{"formula": "C₁₆H₁₂MnN₈", "sg": "C2/c", "xc": "r2SCAN+rVV10", "isochoric heat capacity CV at T = 50 K [J/(mol K)]": 96, "isochoric heat capacity CV at T = 100 K [J/(mol K)]": 181, "isochoric heat capacity CV at T = 200 K [J/(mol K)]": 289, "isochoric heat capacity CV at T = 298 K [J/(mol K)]": 381, "isochoric heat capacity CV at T = 600 K [J/(mol K)]": 596, "isochoric heat capacity CV at T = 1000 K [J/(mol K)]": 736}
{"formula": "AgCo₂Ti₂", "sg": "P4/mbm", "xc": "r²SCAN", "E_hull [meV atom⁻¹]": 194, "cohesive energy (E_coh) [eV per atom]": 4.47, "D(EF) [per eV per atom]": 0.55, "band value of the electronic specific heat coefficient [mJ/(mol K²)]": 6.45, "crystallographic density Dx [g/cm3]": 7.70}
{"formula": "CrMnCa₂N₄", "sg": "Pmmn", "xc": "r²SCAN", "E_hull [meV atom⁻¹]": 81, "cohesive energy (E_coh) [eV per atom]": 4.69, "D(EF) [per eV per atom]": 0.05, "band value of the electronic specific heat coefficient [mJ/(mol K²)]": 0.96, "crystallographic density Dx [g/cm3]": 3.80}
{"formula": "CoAsS", "sg": "Pca21", "xc": "r²SCAN", "isochoric heat capacity CV at T = 50 K [J/(mol K)]": 6.0, "isochoric heat capacity CV at T = 100 K [J/(mol K)]": 27.3, "isochoric heat capacity CV at T = 200 K [J/(mol K)]": 54.9, "isochoric heat capacity CV at T = 298 K [J/(mol K)]": 64.5, "isochoric heat capacity CV at T = 600 K [J/(mol K)]": 72.0, "isochoric heat capacity CV at T = 1000 K [J/(mol K)]": 73.8, "expt.": "heat capacity = 68.7 J/(mol K) (283 to 373 K)"}
{"formula": "RuTa₅", "sg": "C2/m", "case": "+3% uniaxial strain along [010]", "xc": "PBEsol+DMFT", "electronic specific heat coefficient [mJ/(mol K²)]": 9.288}
{"formula": "Al₄NiCoRu₂", "sg": "P4mm", "xc": "PBEsol+DMFT", "electronic specific heat coefficient [mJ/(mol K²)]": 10.704}
{"formula": "Ga₃YSr", "sg": "Cmcm", "xc": "r²SCAN", "E_hull [meV atom⁻¹]": 44, "cohesive energy (E_coh) [eV per atom]": 3.51, "D(EF) [per eV per atom]": 0.52, "band value of the electronic specific heat coefficient [mJ/(mol K²)]": 6.10, "crystallographic density Dx [g/cm3]": 5.18}
{"formula": "CoTiP", "sg": "Pnma", "xc": "PBEsol+DMFT", "electronic specific heat coefficient [mJ/(mol K²)]": 1.419}